{"compound": "La3AuO", "space_group": "Pnma, no. 62", "method": "r²SCAN+rVV10", "bulk resistivity times mean free path along the axis where the product is largest [×10⁻¹⁶ Ω m²]": 39.8}
{"compound": "Ba6SnNb4O18", "space_group": "R-3m, no. 166", "method": "r2SCAN", "r2SCAN phonon thermal conductivity in the a direction at 300 K from Boltzmann transport theory [W/m·K]": 3.38, "b-axis lattice thermal conductivity at 300 K from the Boltzmann transport equation with r2SCAN [W/m·K]": 3.38, "κph ∥ c (300 K, BTE, r2SCAN) [W/m·K]": 2.22, "thermal-conductivity-weighted median phonon mean free path at 300 K from r2SCAN BTE calculations [nm]": 27.9, "average lattice thermal conductivity κL at 300 K without isotope scattering (Boltzmann transport equation, r2SCAN) [W/m·K]": 3.00, "Γ_4ph/Γ_total of heat-carrying phonons at 300 K (r2SCAN, BTE) [%]": 10.0}
{"compound": "hexagonal perovskite Ba5Ta4O15", "system": "tantalum vacancy, 2d site at (1/3, 2/3, 0.9)", "method": "r²SCAN with HSE06 band edges", "remark": "further charges may be stable", "number of singly occupied orbitals in the +1 charge state": 0.00, "number of singly occupied orbitals in the 0 charge state": 1, "number of singly occupied orbitals in the -2 charge state": 1, "number of singly occupied orbitals in the -5 charge state": 0.00}
{"compound": "SrPbHf2O6", "space_group": "Imm2, no. 44", "method": "PBEsol", "average electron effective mass [m_e]": 0.48}
{"compound": "GeO", "space_group": "I4/m, no. 87", "method": "r²SCAN0", "theoretical band-gap energy [eV]": 3.12}
{"compound": "hexagonal La2O3", "space_group": "P-3m1", "system": "O vacancy", "method": "PBE0", "(2+/+) level relative to the valence band maximum [eV]": 4.06, "(+/0) level relative to the valence band maximum [eV]": 4.52, "(0/2-) level relative to the valence band maximum [eV]": 5.46}
{"compound": "K3Sr2PaS6", "space_group": "C2/m, no. 12", "method": "r²SCAN+rVV10", "K 3p electron count per atom (filled states)": 6.0, "normalized first moment of the occupied K 3p projected density of states about the VBM [eV]": -12.47, "Pa 6d electron count per atom (filled states)": 2.8, "Pa 5f electron count per atom (filled states)": 1.6, "normalized first moment of the occupied Pa 5f projected density of states about the VBM [eV]": -0.64, "S 3p electron count per atom (filled states)": 5.0}
{"compound": "InAsSb (75% Sb)/InAlSb (81.25% In) heterostructure on a (001) In0.8125Al0.1875Sb substrate", "method": "HSE06 with spin–orbit coupling", "remark": "a layer has next to no gap", "conduction-band edge of In0.8125Al0.1875Sb above that of InAs0.25Sb0.75 [eV]": 0.511, "valence-band edge of InAs0.25Sb0.75 above that of In0.8125Al0.1875Sb [eV]": 0.014, "theoretical energy gap of InAs0.25Sb0.75 [eV]": -0.101, "theoretical energy gap of In0.8125Al0.1875Sb [eV]": 0.423}